Computed values

compound & space group & method & result \\
\hline
Hf1 Pt1 Zn1 & Pnma & DFT (r2SCAN) & volume of the unit cell 205.4 Å³; number of atoms in the cell 12; volume per atom 17.12 Å³ \\
Mo3 O10 Rb2 & C2/c & hybrid DFT (HSE06) & unit-cell volume (60 atoms) 1103 Å³ \\
Ga4AlAs3Sb2 & R3m & DFT-PBEsol & cell volume V (hexagonal axes) 750.7 Å³; number of atoms in the cell 30 \\
Hf2 O6 Pb1 Sn1 & Amm2 & DFT-PBE & unit cell volume 293.9 Å³; number of atoms in the cell 20 \\